First-principles data

We ran derived from a calculation of effective masses (r²SCAN on HSE06+D3's structure, without spin-orbit coupling) on rhombohedral HfSe2 (hafnium diselenide) in R-3m, No. 166 and found that its ⟨mh*⟩ parallel to the layers (r²SCAN) is 0.51 m_0.